Computed values

| Crystal | Space group | Case | Functional | Remark | Result |
|---|---|---|---|---|---|
| PaFe$_4$P$_{12}$ (protactinium iron phosphide) | Im-3, #204 | - | r2SCAN meta-GGA | - | energy above hull 0.0 meV/atom; cohesive energy 4.42 eV/atom; density 5.88 g/cm³; formation energy with spin-orbit coupling -0.555 eV/atom |
| InGaZnO$_4$ (indium gallium zinc oxide) | P2/m, #10 | Si-vacancy pair (Si$_{Ga}$–v$_{Ga}$), an ordered alloy | HSE06 hybrid DFT | the host may rearrange around Si_Ga–v_Ga(+1); Si_Ga–v_Ga can rearrange into a lower defect | metastable transition level above valence band (+1/0) 1.59 eV; metastable transition level below conduction band (+1/0) 1.39 eV |
| Sr-Ru-Ga compound SrRuGa$_6$ | P4/mmm, #123 | - | r2SCAN meta-GGA | - | reflectance (450 nm) 49 %; reflectance (550 nm) 51 %; reflectance (633 nm) 62 %; reflectance (650 nm) 65 % |
| Ca-Mg-Cu compound Ca$_2$MgCu$_3$ | P6$_3$/mmc, #194 | - | r2SCAN meta-GGA | - | mean Bader charge (Ca) 1.27 e; mean Bader charge (Mg) 1.17 e; mean Bader charge (Cu) -1.24 e |
| (NH4)2V(NH3)Cl5 | Pnma | - | r2SCAN+U+rVV10 | - | electrons per atom (filled shells, Cl 3p) 5.6; band centre from the valence band top (filled shells, Cl 3p) -2.19 eV |
| Ni-Au-Sn compound Ni$_2$AuSn | Pmmn, #59 | - | r2SCAN meta-GGA | - | field gradient Vzz (Ni) -0.42 ×10²¹ V/m²; field gradient's asymmetry (Ni) 0.50; quadrupole coupling size (Ni) 1.63 MHz; highest NQR line (Ni) 0.848 MHz; field gradient Vzz (Sn) 1.47 ×10²¹ V/m²; field gradient's asymmetry (Sn) 0.42 |
| Sc-Co-Zn compound Sc$_4$CoZn | C2/c, #15 | - | r2SCAN meta-GGA | - | volume 20.3 Å³/atom |
| NaCoHfS$_3$ (sodium cobalt hafnium sulfide) | P2$_1$/m, #11 | - | r2SCAN meta-GGA | - | energy of formation -1.37 eV/atom |